Simulation summary

Within r2SCAN meta-GGA, monoclinic ordered In0.75Ga0.25N [Cm] is found to have a specific heat (300 K) of 0.327 J/g·K. Within r²SCAN with HSE06 band edges, nitrogen at the oxygen position in triclinic Au3ScO6 [P-1] (on the 2i (0.32, 0.65, 0.67) site) is found to have a (+1/0) thermodynamic transition level above the valence band edge of 0.30 eV, a (+1/0) thermodynamic transition level below the conduction band edge of 2.23 eV, a (0/-1) thermodynamic transition level above the valence band edge of 2.05 eV and a (0/-1) thermodynamic transition level below the conduction band edge of 0.49 eV.